wurtz-stannite Li2CdGeO4, at 300 kelvin by r2SCAN => lattice thermal conductivity within one 100 nm grain (a) 6.5 W/(m K), lattice thermal conductivity within one 100 nm grain (b) 2.4 W/(m K), lattice thermal conductivity within one 100 nm grain (c) 3.6 W/(m K)
Ba2Ag2AsP (P-6m2), at 300 K by r2SCAN+rVV10 => lattice thermal conductivity within one 100 nm grain (a) 2.4 W/(m K), lattice thermal conductivity within one 100 nm grain (b) 2.4 W/(m K), lattice thermal conductivity within one 100 nm grain (c) 2.0 W/(m K)
Ba1 Bi1 F7 Mg1 (P21/c), at 300 kelvin by r2SCAN => lattice thermal conductivity within one 100 nm grain (a) 0.81 W/(m K), lattice thermal conductivity within one 100 nm grain (b) 0.93 W/(m K), lattice thermal conductivity within one 100 nm grain (c) 0.83 W/(m K)
Be1 Cr1 Cs1 Se3 (Cmcm), at 600 kelvin by r2SCAN+rVV10 => lattice thermal conductivity within one 100 nm grain (a) 2.4 W/(m K), lattice thermal conductivity within one 100 nm grain (b) 0.42 W/(m K), lattice thermal conductivity within one 100 nm grain (c) 1.1 W/(m K)
Cd4 Hg1 Te5 (R3m), at 300 kelvin by r2SCAN+rVV10 => lattice thermal conductivity within one 100 nm grain (a) 1.2 W/(m K), lattice thermal conductivity within one 100 nm grain (b) 1.2 W/(m K), lattice thermal conductivity within one 100 nm grain (c) 0.61 W/(m K)
Br3 Fe1 (R-3), at 300 kelvin by r2SCAN+U+rVV10 => lattice thermal conductivity within one 100 nm grain (a) 2.4 W/(m K), lattice thermal conductivity within one 100 nm grain (b) 2.4 W/(m K), lattice thermal conductivity within one 100 nm grain (c) 0.50 W/(m K)
orthorhombic Li3AlF6, at 300 kelvin by r2SCAN => lattice thermal conductivity within one 100 nm grain (a) 1.9 W/(m K), lattice thermal conductivity within one 100 nm grain (b) 2.3 W/(m K), lattice thermal conductivity within one 100 nm grain (c) 2.7 W/(m K)
Bi1 In2 Te4 (P4/nnc), at 300 kelvin by r2SCAN+rVV10 => lattice thermal conductivity within one 100 nm grain (a) 0.71 W/(m K), lattice thermal conductivity within one 100 nm grain (b) 0.71 W/(m K), lattice thermal conductivity within one 100 nm grain (c) 1.4 W/(m K)
GeTeSe (P1), at 300 K by r2SCAN+rVV10 => lattice thermal conductivity within one 100 nm grain (a) 4.0 W/(m K), lattice thermal conductivity within one 100 nm grain (b) 1.2 W/(m K), lattice thermal conductivity within one 100 nm grain (c) 0.57 W/(m K)
CoGeF6 (R-3), at 600 K by r2SCAN+U => lattice thermal conductivity within one 100 nm grain (a) 2.5 W/(m K), lattice thermal conductivity within one 100 nm grain (b) 2.5 W/(m K), lattice thermal conductivity within one 100 nm grain (c) 3.2 W/(m K)
Bi1 Ca1 O3 (R3), at 300 kelvin by r2SCAN => lattice thermal conductivity within one 100 nm grain (a) 2.5 W/(m K), lattice thermal conductivity within one 100 nm grain (b) 2.5 W/(m K), lattice thermal conductivity within one 100 nm grain (c) 2.1 W/(m K)
Ni2GaSeS2 (P1), at 600 K by r2SCAN => lattice thermal conductivity within one 100 nm grain (a) 1.4 W/(m K), lattice thermal conductivity within one 100 nm grain (b) 1.4 W/(m K), lattice thermal conductivity within one 100 nm grain (c) 1.4 W/(m K)
Bi1 Ge1 O6 Sb1 (P312), at 600 kelvin by r2SCAN => lattice thermal conductivity within one 100 nm grain (a) 3.1 W/(m K), lattice thermal conductivity within one 100 nm grain (b) 3.1 W/(m K), lattice thermal conductivity within one 100 nm grain (c) 2.2 W/(m K)
LiAuS (Fddd), at 300 K by r2SCAN => lattice thermal conductivity within one 100 nm grain (a) 1.4 W/(m K), lattice thermal conductivity within one 100 nm grain (b) 1.0 W/(m K), lattice thermal conductivity within one 100 nm grain (c) 1.6 W/(m K)
monoclinic Sm2MoO6, at 600 kelvin by r2SCAN => lattice thermal conductivity within one 100 nm grain (a) 1.6 W/(m K), lattice thermal conductivity within one 100 nm grain (b) 1.4 W/(m K), lattice thermal conductivity within one 100 nm grain (c) 1.8 W/(m K)
Ca3 Ga2 P4 (Pnnm), at 300 kelvin by r2SCAN => lattice thermal conductivity within one 100 nm grain (a) 1.6 W/(m K), lattice thermal conductivity within one 100 nm grain (b) 1.8 W/(m K), lattice thermal conductivity within one 100 nm grain (c) 4.0 W/(m K)
Li2 O5 Si2 (Pbcn), at 300 kelvin by r2SCAN => lattice thermal conductivity within one 100 nm grain (a) 5.0 W/(m K), lattice thermal conductivity within one 100 nm grain (b) 6.4 W/(m K), lattice thermal conductivity within one 100 nm grain (c) 4.4 W/(m K)
MgAl10O16 (R3m), at 600 K by r2SCAN => lattice thermal conductivity within one 100 nm grain (a) 9.3 W/(m K), lattice thermal conductivity within one 100 nm grain (b) 9.3 W/(m K), lattice thermal conductivity within one 100 nm grain (c) 6.5 W/(m K)
Bi2 Ca2 Cs1 Rb1 (P4mm), at 300 kelvin by r2SCAN+rVV10 => lattice thermal conductivity within one 100 nm grain (a) 1.4 W/(m K), lattice thermal conductivity within one 100 nm grain (b) 1.4 W/(m K), lattice thermal conductivity within one 100 nm grain (c) 0.53 W/(m K)
MgMnV(PO4)2F2 (P-1), at 600 K by r2SCAN+U => lattice thermal conductivity within one 100 nm grain (a) 2.4 W/(m K), lattice thermal conductivity within one 100 nm grain (b) 3.6 W/(m K), lattice thermal conductivity within one 100 nm grain (c) 2.8 W/(m K)
S4 Ta1 (C2/c), at 300 kelvin by r2SCAN+rVV10 => lattice thermal conductivity within one 100 nm grain (a) 8.1 W/(m K), lattice thermal conductivity within one 100 nm grain (b) 0.75 W/(m K), lattice thermal conductivity within one 100 nm grain (c) 0.93 W/(m K)
CaMg5Bi4 (P-3m1), at 300 K by r2SCAN+rVV10 => lattice thermal conductivity within one 100 nm grain (a) 1.1 W/(m K), lattice thermal conductivity within one 100 nm grain (b) 1.1 W/(m K), lattice thermal conductivity within one 100 nm grain (c) 0.91 W/(m K)
Bi1 O6 Sc1 Te1 (P-31c), at 300 kelvin by r2SCAN => lattice thermal conductivity within one 100 nm grain (a) 2.9 W/(m K), lattice thermal conductivity within one 100 nm grain (b) 2.9 W/(m K), lattice thermal conductivity within one 100 nm grain (c) 2.7 W/(m K)
behoite (Be(OH)2), at 300 kelvin by r2SCAN => lattice thermal conductivity within one 100 nm grain (a) 8.6 W/(m K), lattice thermal conductivity within one 100 nm grain (b) 9.4 W/(m K), lattice thermal conductivity within one 100 nm grain (c) 7.2 W/(m K)